When Rh2CuAl8 (C2/m) is calculated with r2SCAN, the E_hull is 87 meV atom⁻¹, the cohesive energy (E_coh) is 4.44 eV atom⁻¹, the density of states at the Fermi level is 0.26 per eV per atom, the unrenormalized Sommerfeld coefficient γ_0 is 6.7 mJ/(mol K²) and the theoretical density is 4.91 g cm⁻³. When BaScPt2Ga2 (P-3m1) is calculated with r2SCAN, the E_hull is 9 meV atom⁻¹, the cohesive energy (E_coh) is 4.88 eV atom⁻¹, the density of states at the Fermi level is 0.52 per eV per atom, the unrenormalized Sommerfeld coefficient γ_0 is 7.38 mJ/(mol K²), the theoretical density is 8.99 g cm⁻³ and the formation energy with SOC is -1.017 eV atom⁻¹.